First-principles data

BeTe0.923S0.077 (F-43m, no. 216), random substitutional alloy | r²SCAN | avg. NN spacing (Be–Te) 2.45 angstrom | avg. NN spacing (Be–S) 2.20 angstrom
V0.75Mn0.25O2 (Pnma, no. 62), random substitutional alloy | r2SCAN+U | avg. NN spacing (V–O) 1.93 angstrom | avg. NN spacing (Mn–O) 1.91 angstrom
B0.933Ru0.067As (F-43m, no. 216), random substitutional alloy | r²SCAN | avg. NN spacing (B–As) 2.08 angstrom | avg. NN spacing (Ru–As) 2.30 angstrom
Ni0.25Fe0.75Ta2O6 (P4_2/mnm, no. 136), random substitutional alloy | r2SCAN+U | avg. NN spacing (Ni–O) 2.10 angstrom | avg. NN spacing (Fe–O) 2.14 angstrom
Ba0.5Ca1.5CuO3 (Immm, no. 71), random substitutional alloy | r²SCAN | avg. NN spacing (Ba–O) 2.66 angstrom | avg. NN spacing (Ca–O) 2.50 angstrom
Sc0.75Lu1.25O3 (Ia-3, no. 206), random substitutional alloy | r²SCAN | avg. NN spacing (Sc–O) 2.15 angstrom | avg. NN spacing (Lu–O) 2.22 angstrom
GaSe0.375S0.625 (P6_3/mmc, no. 194), random substitutional alloy | r2SCAN+rVV10 | avg. NN spacing (Ga–Se) 2.44 angstrom | avg. NN spacing (Ga–S) 2.34 angstrom
SnSe1.741Te0.259 (P-3m1), random alloy | r2SCAN+rVV10 | avg. NN spacing (Sn–Se) 2.72 angstrom | avg. NN spacing (Sn–Te) 2.90 angstrom
Nb2Al0.25Ga0.75C (P63/mmc), random alloy | r²SCAN | avg. NN spacing (Nb–Al) 2.84 angstrom | avg. NN spacing (Nb–Ga) 2.84 angstrom | average Al–Al nearest-neighbor distance 3.11 angstrom | avg. NN spacing (Al–Ga) 3.12 angstrom | average Ga–Ga nearest-neighbor distance 3.14 angstrom
Al1.875Dy0.125O3 (R-3c, no. 167), random substitutional alloy | r²SCAN | avg. NN spacing (Al–O) 1.93 angstrom | avg. NN spacing (Dy–O) 2.21 angstrom
LaTi0.25Co0.75O3 (Pnma, no. 62), random substitutional alloy | r2SCAN+U | avg. NN spacing (Ti–O) 1.97 angstrom | avg. NN spacing (Co–O) 2.03 angstrom
AgIn0.5Ga0.5Se2 (I-42d, no. 122), random substitutional alloy | r2SCAN+rVV10 | avg. NN spacing (In–Se) 2.59 angstrom | avg. NN spacing (Ga–Se) 2.42 angstrom
Cd0.371Zn0.629Se (F-43m, no. 216), random substitutional alloy | r2SCAN+rVV10 | avg. NN spacing (Cd–Se) 2.62 angstrom | avg. NN spacing (Zn–Se) 2.46 angstrom
Co2Fe0.5Ta0.5Ga (Fm-3m, no. 225), random substitutional alloy | r²SCAN | avg. NN spacing (Co–Fe) 2.49 angstrom | avg. NN spacing (Co–Ta) 2.53 angstrom
Mg0.933Pt0.067S (Fm-3m, no. 225), random substitutional alloy | r²SCAN | avg. NN spacing (Mg–S) 2.61 angstrom | avg. NN spacing (Pt–S) 2.60 angstrom
Cd0.486Mg0.514Se (F-43m), random alloy | r2SCAN+rVV10 | avg. NN spacing (Cd–Se) 2.64 angstrom | avg. NN spacing (Mg–Se) 2.57 angstrom
Sc0.875Bi0.125VO4 (I4_1/amd, no. 141), random substitutional alloy | r²SCAN | avg. NN spacing (Sc–O) 2.26 angstrom | avg. NN spacing (Bi–O) 2.40 angstrom
TiC0.733N0.267 (Fm-3m, no. 225), random substitutional alloy | r²SCAN | avg. NN spacing (Ti–C) 2.15 angstrom | avg. NN spacing (Ti–N) 2.16 angstrom
Nb3Te0.75Ga0.25 (Pm-3n, no. 223), random substitutional alloy | r²SCAN | avg. NN spacing (Nb–Te) 2.94 angstrom | avg. NN spacing (Nb–Ga) 2.90 angstrom
In0.75Mn0.25N (P63mc), random alloy | r²SCAN | avg. NN spacing (In–N) 2.16 angstrom | avg. NN spacing (Mn–N) 1.99 angstrom
Sc2Te0.75Se2.25 (Fddd), random alloy | r2SCAN+rVV10 | avg. NN spacing (Sc–Te) 2.88 angstrom | avg. NN spacing (Sc–Se) 2.71 angstrom
Ta5Si2.25Ga0.75 (I4/mcm), random alloy | r²SCAN | avg. NN spacing (Ta–Si) 2.67 angstrom | avg. NN spacing (Ta–Ga) 2.70 angstrom | average Si–Si nearest-neighbor distance 2.41 angstrom | avg. NN spacing (Si–Ga) 2.42 angstrom